Calculated properties

r²SCAN+rVV10 gives Ta₂SbO₇ (space group P1) an atomic volume of 12 Å3/atom.
PBEsol gives NiCd₂Zn₃O₆ (space group R3) a net spin moment of 0.2 μ_B/atom.
r²SCAN+rVV10 predicts that C₁₄H₁₀O₂N₄ (space group P1̄) has an electron density-of-states effective mass of 3.8 m_e, an effective density of states in the conduction band at 300 K of 1.8e+20 cm^-3, an energy separation between the two lowest conduction bands of 0.45 eV, a hole effective mass of 5.1 m_e, a hole density-of-states effective mass of 7.2 m_e and a N_V (300 K) of 4.9e+20 cm^-3.
r²SCAN+rVV10 predicts that SiOF₂ (space group Pnna) has a D_calc of 2.12 g/cm^3.
r²SCAN+rVV10 with HSE06 band edges predicts that the Hf₅Si₃(0001) [P6₃/mcm]/Ge(111) [Fd3̄m] interface (remark: this method failed a lab check: a barrier's change between two metals on one substrate) has a φ_Bn of 0.401 eV and a φ_Bp of 0.270 eV.
LDA gives Ba₂HfTaO₆ (space group Fm3̄m) an atomic volume of 14 Å3/atom.
r²SCAN predicts that Hf₃Al₃C (space group Fd3̄m) has a K_0 of 144 GPa.
r²SCAN gives Na₃Mn₂SbS₆ (space group C2/m) a m_h* along [101] of 1.2 m_e, a hole effective mass along the b axis of 1.2 m_e and a hole effective mass along a direction 3° from [101̄] of 6.9 m_e.
r²SCAN predicts that LaAlO3 (space group P-1) has an electron density-of-states effective mass of 0.58 m_e, an effective density of states in the conduction band at 300 K of 1.1e+19 cm^-3, an energy separation between the two lowest conduction bands of 0.66 eV, a hole effective mass of 7.9 m_e, a hole density-of-states effective mass of 9.8 m_e and a N_V (300 K) of 7.7e+20 cm^-3.
r²SCAN gives Mg₂InAsN₄ (space group Pmn2₁) a r2SCAN phonon thermal conductivity in the a direction at 300 K from Boltzmann transport theory of 40.11 W/(m·K), a b-axis lattice thermal conductivity at 300 K from the Boltzmann transport equation with r2SCAN of 30.67 W/(m·K), a κ_L along c at 300 K (r2SCAN-BTE) of 40.34 W/(m·K), a cutoff MFP giving half of the total lattice thermal conductivity at 300 K by the BTE with the r2SCAN meta-GGA of 433.4 nm, a mean κ_lat at 300 K with no phonon–isotope scattering (r2SCAN phonon BTE) of 37.60 W/(m·K) and a 4ph scattering rate Γ_4ph normalised by the total rate for heat-carrying modes at 300 K (BTE with r2SCAN force constants) of 2.3 %.
HSE06 + spin-orbit coupling gives p-type transport in cubic CsSrCl₃ (space group Pm3̄m) a S at carrier concentration 1e+18 cm⁻³ and T = 300 K of 744 μV K⁻¹, a S at carrier concentration 1e+19 cm⁻³ and T = 300 K of 546 μV K⁻¹, a S at carrier concentration 1e+20 cm⁻³ and T = 300 K of 348 μV K⁻¹ and a S at carrier concentration 1e+21 cm⁻³ and T = 300 K of 157 μV K⁻¹.
PBEsol predicts that RuCu₂ (space group Immm) (on the lattice of AgCu2) has an average nearest-neighbour interatomic distance of 2.585 Å and a mean distance d_avg of the 12 nearest atoms from the Ru site of 2.667 Å.
r²SCAN+rVV10 shifted to the HSE06 gap gives Ba₂Sr₂Sb₃ (space group C2/m) a computed absorption onset energy minus bandgap of 0.14 eV, an absorption threshold for vertical transitions at α = 10 μm⁻¹ of 1.83 eV, an α at 589 nm (direct transitions only) of 17 per μm and an ideal solar cell efficiency for a 0.5 μm thick absorber with direct absorption only of 27.9 %.
HSE06 + spin-orbit coupling gives LaAsTe (space group Pnma) an undoped conductivity σ divided by scattering time τ at 300 K of 0.0014 ×10¹⁸ per Ω m s, an undoped conductivity σ divided by scattering time τ at 600 K of 0.15 ×10¹⁸ per Ω m s and an undoped conductivity σ divided by scattering time τ at 900 K of 0.90 ×10¹⁸ per Ω m s.
r²SCAN predicts that a (0001) slab of La₆Gd₂O₁₁ (space group P6₃/mmc) has a surface ionisation energy of 3.9 eV.
r²SCAN predicts that La₃IrZn₃ (space group C2/m) has a reflectivity (450 nm) of 53 %, a reflectivity (550 nm) of 55 %, a reflectivity (633 nm) of 58 % and a reflectivity (650 nm) of 58 %.
r²SCAN+rVV10 predicts that Si₁₉.₇Al₁₃.₃Y₄.₉O₅₂.₈N₉.₃ glass (remark: a learned potential made the glass) has a Cahill-Pohl minimum thermal conductivity at 300 K of 1.2 W/(m·K), a high-temperature amorphous limit of thermal conductivity (Cahill–Pohl) of 1.5 W/(m·K), a longitudinal speed of sound of 6.69 km s⁻¹ and a transverse speed of sound of 3.76 km s⁻¹.
r²SCAN+U gives Al₂PuCmO₆ (space group Cm) an absolute difference between majority- and minority-spin VBM energies of 1.57 eV and an onset of opposite-spin states above the bottom of the conduction band of 0.84 eV.
r²SCAN shifted to the HSE06 gap gives LiGe₂O₂(AsO₄) (space group C2/c) a refractive index extrapolated to infinite wavelength of 1.88, an electronic dielectric constant of 3.52, a n at 589 nm of 1.91, a double refraction at long wavelengths of 0.128, a refractive-index anisotropy at 589 nm of 0.143 and a ν_d of 36.
r²SCAN with HSE06 band edges predicts that a vacancy on the oxygen sublattice in BiTa₃O₉ (space group P2₁/m) (site 2e at 0.09 0.25 0.98, in the growth that favours it most) (remark: further charges may be stable; By its imaginary polar vibration the perfect crystal would distort at 0 K, and these numbers are for the undistorted form) has an E_form (E_F at midgap) of -0.16 eV.
r²SCAN predicts that K₂IrBr₂F₄ (space group C2/m) has an atomic volume of 22 Å3/atom.
PBEsol+U gives Fe₅O₇ (space group Cm) (remark: without LO-TO splitting) an ω_max(Γ) of 633 cm⁻¹.
r²SCAN with HSE06 band edges gives an indium-for-silicon substitution in MgSi₂B₁₂ (space group Pnma) (site 4c at 0.08 0.25 0.87) (remark: further charges may be stable) a number of unpaired electrons in the 0 charge state of 1 and a number of unpaired electrons in the -1 charge state of 0.00.
r²SCAN gives Zr₆Pd₅Au (space group C2/m) a formation energy from the elements of -0.6 eV per atom.
r²SCAN gives Pb₂TeO₅ (space group C2/c) (at 300 K) a frequency below which phonons contribute 50% of κ_L of 50 cm⁻¹ and a frequency below which phonons contribute 90% of κ_L of 405 cm⁻¹.
r²SCAN+rVV10 predicts that AlF₃(112̄0) [R3̄c] on Sr₃SiO(100) [Pnma] has a W_sep of 0.94 J/m², a shortest interatomic distance across the interface of 2.40 Å and a dipole potential step across the interface of 3.97 eV.
r²SCAN predicts that a (0001) slab of La₂O₂(CN₂) (space group P3̄m1) (O termination above La) has a surface energy of 0.9 J/m².
HSE06 predicts that Sr₂AgCd (space group Amm2) (on the lattice of Sr2AgZn) has a frequency of the lowest Γ-point optical mode (negative values denote imaginary frequencies) of 69.57 cm⁻¹.
r²SCAN gives SmCuW₂O₈ (space group P1̄) (remark: without LO-TO splitting) an ω_max(Γ) of 928 cm⁻¹.
r²SCAN predicts that La2MgZn3Ga4 (space group P-4m2) has a La 5d partial density of states at the Fermi level per eV per La atom of 0.53, a La 4f partial density of states at the Fermi level per eV per La atom of 0.079, a Zn 3d partial density of states at the Fermi level per eV per Zn atom of 0.014, a Ga 4s partial density of states at the Fermi level per eV per Ga atom of 0.030 and a Ga 4p partial density of states at the Fermi level per eV per Ga atom of 0.35.
MACE-MPA-0 (machine-learned potential) predicts that RbCaAuS2 (space group Cmme) has a frequency of the lowest Γ-point optical mode (negative values denote imaginary frequencies) of -37.16 cm⁻¹.
r²SCAN gives TiCuAs₂ (space group P4/nmm) (remark: metallic, and in good metals electrons carry most of the heat) a B/G of 2.29, a longitudinal sound velocity of 5.12 km s⁻¹, a transverse speed of sound of 2.69 km s⁻¹, an average elastic wave velocity v_m of 3.01 km s⁻¹, a Debye temp. of 359 K and a minimum lattice thermal conductivity of 0.94 W/(m·K).